With DFT (PBEsol), we obtain for Ta2W3Ru4 in P-3m1, no. 164 a unit cell volume of 137.6 Å³ and a number of formula units Z of 1.
Calculations on AuSb2S2 in P21/m with rVV10 yield a unit cell volume of 247.1 Å³, a number of atoms in the cell of 10 and a volume per atom of 24.71 Å³.
Calculations on RuNiCu in Imm2, no. 44 with PET-MAD-S 1.6 (machine-learned potential) yield a unit cell volume (6 atoms) of 71.33 Å³ and a volume per atom of 11.89 Å³.
With DFT (r2SCAN), we obtain for LaRhNiSnAs in P4/nmm a unit cell volume of 193.4 Å³, a number of formula units Z of 2 and a volume per atom of 19.34 Å³.
With DFT (r2SCAN), we obtain for Ni2GaGe3 in R3m a unit cell volume (hexagonal axes) of 270.4 Å³, a number of formula units Z of 3 and a volume per atom of 15.02 Å³.
Calculations on WPt in Pmma, no. 51 with EAM (force field) yield a unit cell volume (4 atoms) of 67.02 Å³.
Calculations on PtGeSi in I-4m2 with MACE-MPA-0 (machine-learned potential) yield a unit cell volume of 103.1 Å³ and a number of atoms in the cell of 6.
Calculations on NbSe2 (niobium diselenide) in R3m, no. 160 with r2SCAN+D3(BJ) yield a unit cell volume (hexagonal axes) of 391.5 Å³, a number of atoms in the cell of 18 and a volume per atom of 21.75 Å³.
Calculations on NbAgCu4 in F-43m, no. 216 with DFT (PBEsol) yield a unit cell volume of 313.9 Å³, a number of atoms in the cell of 24 and a volume per atom of 13.08 Å³.
With r2SCAN+rVV10, we obtain for MoTlAsS in R3m a unit cell volume (hexagonal axes, Z = 3) of 244.4 Å³ and a volume per atom of 20.37 Å³.
Calculations on HRhTe2 in Pmn2_1, no. 31 with rVV10 yield a unit cell volume (Z = 2) of 183.7 Å³.
Calculations on SrTi2O2F4 in I4/mmm, no. 139 with DFT (r2SCAN) yield a unit cell volume of 225.4 Å³, a number of atoms in the cell of 18 and a volume per atom of 12.52 Å³.
With MACE-MPA-0 (machine-learned potential), we obtain for Ru2SiO in P-6m2, no. 187 a unit cell volume of 97.17 Å³, a number of formula units Z of 2 and a volume per atom of 12.15 Å³.
Calculations on ScMg2In5 in I4/mmm, no. 139 with DFT (r2SCAN) yield a unit cell volume of 372.6 Å³ and a number of formula units Z of 2.
Calculations on GaB in P-1, no. 2 with DFT (r2SCAN) yield a unit cell volume of 966.2 Å³ and a number of atoms in the cell of 72.
Calculations on IrAlS in Pmn2_1, no. 31 with AM05 yield a unit cell volume (6 atoms) of 95.28 Å³ and a volume per atom of 15.88 Å³.
With SevenNet-l3i5 (machine-learned potential), we obtain for TiCrN2 in P4/mmm, no. 123 a unit cell volume (Z = 1) of 37.12 Å³.
Calculations on LaHfAs2 in R-3m, no. 166 with DFT (r2SCAN) yield a unit cell volume (hexagonal axes, 12 atoms) of 286.3 Å³.
Calculations on SnMoS4 in P2/m, no. 10 with r2SCAN+rVV10 yield a unit cell volume of 125.3 Å³ and a number of atoms in the cell of 6.
With DFT (r2SCAN), we obtain for HfNbV2C4 in P2/m, no. 10 a unit cell volume (Z = 1) of 82.92 Å³.
Calculations on Hf2Ti5N7 in Immm, no. 71 with PET-OMAD-S (machine-learned potential) yield a unit cell volume of 278.3 Å³ and a number of atoms in the cell of 28.
With PBE+D3(BJ), we obtain for 2H-WSSe in P6_3mc, no. 186 a unit cell volume of 111.2 Å³ and a number of atoms in the cell of 6.
Calculations on RbKC2 in Pmmn with DFT (r2SCAN) yield a unit cell volume (8 atoms) of 209.1 Å³ and a volume per atom of 26.14 Å³.
Calculations on GdGaAl3 in Fmm2, no. 42 with DFT (PBEsol) yield a unit cell volume of 383.8 Å³ and a number of atoms in the cell of 20.
Calculations on Sc10Sb3As5Se2 in Pm, no. 6 with PET-OMAD-S (machine-learned potential) yield a unit cell volume (Z = 1) of 424.1 Å³ and a volume per atom of 21.21 Å³.
Calculations on LaLuTaNbO8 in P2, no. 3 with MACE-MPA-0 (machine-learned potential) yield a unit cell volume of 158.3 Å³ and a number of formula units Z of 1.
With DFT (LDA), we obtain for Te4Sb3AsBr4 in Cm, no. 8 a unit cell volume of 727.6 Å³ and a number of formula units Z of 2.
With DFT (PBEsol), we obtain for K4Au6S5 in P-62c, no. 190 a unit cell volume (30 atoms) of 778.5 Å³ and a volume per atom of 25.95 Å³.
Calculations on ordered Mg1.5Zn0.5SnO4 in R-3m, no. 166 with rigid-ion Morse (force field) yield a unit cell volume (hexagonal axes) of 483.3 Å³ and a number of atoms in the cell of 42.
Calculations on ordered Sn0.5Si0.5O2 in P-42_1m, no. 113 with rigid-ion Morse (force field) yield a unit cell volume of 120.9 Å³ and a number of atoms in the cell of 12.
With r2SCAN+rVV10, we obtain for Sm2CoGa3 in Pmm2 a unit cell volume of 122.2 Å³ and a number of formula units Z of 1.
With EAM (force field), we obtain for C14 TaCo2 a unit cell volume of 156.2 Å³ and a number of atoms in the cell of 12.